{"compound": "GaAlP2", "space_group": "P-4m2, No. 115", "system": "temperature: 300", "method": "Boltzmann equation in the hybrid HSE06", "HSE06 lattice thermal conductivity κ_lat at room temperature, averaged over x, y and z [W/(m K)]": 54.0, "lowest directional lattice thermal conductivity at room temperature from the Boltzmann transport equation with HSE06 [W/(m K)]": 45.14, "κL,max/κL,min at room temperature (HSE06, BTE)": 1.29, "HSE06 mean relative line width of the phonon modes at room temperature from the Peierls-Boltzmann equation [%]": 0.50, "relative weight of the Wigner coherence term in κ_lat at room temperature (BTE with the HSE06 hybrid functional) [%]": 0.00}